Formula, Symmetry, Theory, Remark, Result
K4CdP2, R-3m, DFT-PBEsol, -, cell volume V (hexagonal axes) 737.4 Å³; number of formula units Z 3; volume per atom 35.12 Å³
Bi2MnTiO6, Pm, r2SCAN+U, -, cell volume V 144.6 Å³; number of formula units Z 1
LaScAl2O6, P4/mmm, AM05, -, cell volume V 100.9 Å³; number of formula units Z 1
SrPbSe2, P4/mmm, DFT-r2SCAN, -, cell volume V (Z = 1) 120.6 Å³
MgMnSe2, Cm, DFT-HSE06, not the ground state, cell volume V (16 atoms) 420.9 Å³
Y2ScAlO6, C2/m, DFT-PBEsol, -, cell volume V 223.3 Å³; number of formula units Z 2
MgHfF6, Fm-3m, DFT-r2SCAN, -, cell volume V (32 atoms) 503.0 Å³
La2ZnSi, P4/mmm, DFT-PBEsol, -, cell volume V (Z = 1) 98.20 Å³